When monoclinic AgB<sub>16</sub>P<sub>16</sub>Si<sub>31</sub> (space group C2, no. 5) is calculated with DFT-r2SCAN, the volume of the conventional unit cell (Z = 2) is 1960 Å³.
We ran DFT-PBEsol on AlB2-type B<sub>2</sub>Lu and found that its unit cell volume is 32.74 Å³ and its number of atoms in the cell is 3.
When monoclinic Co<sub>3</sub>F<sub>5</sub>O (space group Pm, no. 6) is calculated with r²SCAN+U, the cell volume V is 202.3 Å³ and the number of atoms in the cell is 18.
We ran PBE+D3 on cubic As<sub>4</sub>B<sub>3</sub>In (space group P-43m, no. 215) and found that its unit cell volume is 137.8 Å³ and its number of atoms in the cell is 8.
When Mo2Co3Ag (space group P-6m2) is calculated with EAM (force field), the volume of the unit cell is 84.60 Å³ and the number of atoms in the cell is 6.
We ran r²SCAN+U on orthorhombic LaMn<sub>2</sub>CmO<sub>6</sub> (space group Pmc2<sub>1</sub>, no. 26) and found that its unit cell volume is 243.4 Å³ and its number of atoms in the cell is 20.
We ran rev-vdW-DF2 on Ta2WS4Te2 (space group P3m1) and found that its conventional cell volume (9 atoms) is 195.7 Å³ and its volume per atom is 21.74 Å³.
When monoclinic LuN<sub>12</sub>W<sub>4</sub>Y<sub>3</sub> (space group C2, no. 5) is calculated with DFT-HSE06, the unit cell volume is 604.4 Å³, the number of formula units Z is 2 and the volume per atom is 15.11 Å³.
When orthorhombic Cd<sub>2</sub>PbSe<sub>4</sub>Sn (space group Pmmm, no. 47) is calculated with PET-OMAD-S (machine-learned potential), the unit cell volume is 198.3 Å³ and the number of atoms in the cell is 8.
We ran r²SCAN+rVV10 on Na2LiAgTe2 (space group Ibam) and found that its volume of the conventional unit cell is 649.2 Å³, its number of formula units Z is 4 and its volume per atom is 27.05 Å³.
When tetragonal O<sub>6</sub>Pb<sub>2</sub>SnZr (space group I4mm, no. 107) is calculated with PET-OMat-S (machine-learned potential), the volume of the conventional unit cell is 291.1 Å³, the number of atoms in the cell is 20 and the volume per atom is 14.56 Å³.
When Sr2Pt2Al3 (space group C2/m) is calculated with r²SCAN+SOC, the cell volume V is 310.2 Å³ and the number of atoms in the cell is 14.